First-principles data

At the r2SCAN level, ReFeNi (space group P3m1) (remark: not the ground state; doubtful) shows a unit-cell volume (Z = 1) of 38.20 Å³ and a volume per atom of 12.73 Å³.

At the SevenNet-l3i5 (machine-learned potential) level, LiZn (space group Pm-3m) shows a conventional cell volume (2 atoms) of 29.64 Å³.

At the MACE-MPA-0 (machine-learned potential) level, HgBiOSe (space group C2) (remark: doubtful) shows a cell volume (Z = 4) of 403.7 Å³ and a volume per atom of 25.23 Å³.

At the r2SCAN level, AgCu4In3 (space group P3m1) shows a unit cell volume (Z = 1) of 137.4 Å³.

According to HSE06, KAl23O34 (space group Amm2) has a volume of the conventional unit cell (116 atoms) of 1172 Å³ and a volume per atom of 10.10 Å³.

According to r2SCAN, MoHg2P2S2 (space group P3m1) has a unit-cell volume of 154.4 Å³, a number of formula units Z of 1 and a volume per atom of 22.06 Å³.

At the MACE-MPA-0 (machine-learned potential) level, ZrS2 (space group P21/c) shows a volume of the conventional unit cell (12 atoms) of 245.9 Å³ and a volume per atom of 20.50 Å³.

At the MACE-MPA-0 (machine-learned potential) level, PdFeCoNi (space group Pmm2) shows a cell volume V of 50.03 Å³, a number of formula units Z of 1 and a volume per atom of 12.51 Å³.